First-principles data

crystal  space group  method  remark  unit cell volume [Å³]  number of atoms in the cell
RuCo2Cu2Al5  Amm2  HSE06  doubtful  255.0  20
TiPtAuCu  I-4m2  r2SCAN  -  118.3  8